Crystal & Space group & Theory & Result \\
\hline
Sr2Si5N8 & Pmn2_1 & r²SCAN & volume of the conventional unit cell 363.6 Å³; number of atoms in the cell 30 \\
alpha-caesium chloride & - & HSE06+D3 & volume of the conventional unit cell (2 atoms) 67.38 Å³; volume per atom 33.69 Å³ \\
Ti4Al2CN & P-3m1 & GGA-PBEsol & volume of the conventional unit cell (Z = 1) 106.0 Å³ \\
ThU3N4 & P4/mmm & r²SCAN & volume of the conventional unit cell (Z = 1) 124.0 Å³; volume per atom 15.50 Å³ \\
AgCuAl2Se4 & Amm2 & PET-MAD-S 1.6 (machine-learned potential) & volume of the conventional unit cell (16 atoms) 368.9 Å³; volume per atom 23.06 Å³ \\
Ni2In3 & P-3m1 & r²SCAN & volume of the conventional unit cell 87.97 Å³; number of atoms in the cell 5 \\
Zr5Ge2As2 & Cmce & r²SCAN & volume of the conventional unit cell 703.1 Å³; number of formula units Z 4 \\
cobaltous sulfide & P4/nmm & r2SCAN+rVV10 & volume of the conventional unit cell (Z = 2) 62.68 Å³; volume per atom 15.67 Å³ \\
zinc-blende indium monoantimonide & F-43m & vdW-DF-C09 & volume of the conventional unit cell 282.6 Å³; number of atoms in the cell 8; volume per atom 35.33 Å³ \\
ordered In0.5Al0.5P0.5Sb0.5 & Pmm2 & PET-OMat-S (machine-learned potential) & volume of the conventional unit cell 112.0 Å³; number of atoms in the cell 4; volume per atom 27.99 Å³ \\
ScSiIO6 & P312 & MS-B86bl & volume of the conventional unit cell (9 atoms) 97.74 Å³ \\
HfMo3O6 & C2/m & r²SCAN & volume of the conventional unit cell (80 atoms) 980.8 Å³; volume per atom 12.26 Å³ \\
Nd3Ga3Ge2O10S3 & P-62c & rev-vdW-DF2 & volume of the conventional unit cell 647.6 Å³; number of formula units Z 2 \\
CaPtH4 & Immm & TPSS & volume of the conventional unit cell 128.0 Å³; number of atoms in the cell 12 \\
LiPdAg3 & C2/c & r2SCAN+rVV10 & volume of the conventional unit cell 316.4 Å³; number of formula units Z 4; volume per atom 15.82 Å³ \\
AgMo3 & R-3m & GGA-PBE & volume of the conventional unit cell (hexagonal axes, Z = 3) 195.1 Å³ \\
CaGaSnH & P3m1 & LDA & volume of the conventional unit cell 75.45 Å³; number of atoms in the cell 4 \\
rhombohedral elemental antimony & - & GGA-PBEsol & volume of the conventional unit cell (hexagonal axes) 180.0 Å³; number of atoms in the cell 6 \\
La2ZnCu & Amm2 & PET-OMat-S (machine-learned potential) & volume of the conventional unit cell (Z = 2) 207.6 Å³ \\
TaNiGeSi & Pm & GGA-PBE & volume of the conventional unit cell 118.8 Å³; number of formula units Z 2; volume per atom 14.85 Å³ \\
EuFe2As2 & I4/mmm & GGA-PBEsol & volume of the conventional unit cell 160.1 Å³; number of formula units Z 2; volume per atom 16.01 Å³ \\
strontium tin oxide & R-3 & r²SCAN & volume of the conventional unit cell (hexagonal axes, 30 atoms) 441.3 Å³ \\
ZrSi5N8 & Pm & GFN1-xTB (tight binding) & volume of the conventional unit cell (Z = 1) 168.2 Å³; volume per atom 12.01 Å³ \\
ZrIn2N3 & Immm & MACE-MPA-0 (machine-learned potential) & volume of the conventional unit cell 158.7 Å³; number of atoms in the cell 12; volume per atom 13.22 Å³ \\
TaW2 & P63/mmc & GGA-PBEsol & volume of the conventional unit cell (Z = 4) 204.8 Å³; volume per atom 17.07 Å³ \\
Ni5S8 & C2/m & GGA-PBEsol & volume of the conventional unit cell (Z = 2) 372.4 Å³ \\
bismuth manganese trioxide & P2_1/c & r2SCAN+U & volume of the conventional unit cell 243.4 Å³; number of formula units Z 4 \\
MgSrCu2 & P6_3/mmc & SG4 & volume of the conventional unit cell 180.2 Å³; number of formula units Z 2 \\
Li2ICl & P4/mmm & r²SCAN & volume of the conventional unit cell 89.97 Å³; number of formula units Z 1 \\
Ba2GeAs2 & P2_1/c & r²SCAN & volume of the conventional unit cell 636.6 Å³; number of formula units Z 4; volume per atom 31.83 Å³ \\
GaAlPSb & P3m1 & SevenNet-0 (machine-learned potential) & volume of the conventional unit cell 98.40 Å³; number of formula units Z 1 \\
AlCu7 & P2/m & PET-OMat-S (machine-learned potential) & volume of the conventional unit cell (Z = 1) 97.20 Å³ \\